First-principles data

Within r²SCAN, K3Be2PaO6 (P-3m1) is found to have a field gradient Vzz (Be) of 1.37 ×10²¹ V/m², a field gradient's asymmetry (Be) of 0.00, a quadrupole coupling size (Be) of 1.76 MHz, a highest NQR line (Be) of 0.878 MHz, a field gradient Vzz (Pa) of -17.8 ×10²¹ V/m² and a field gradient's asymmetry (Pa) of 0.00.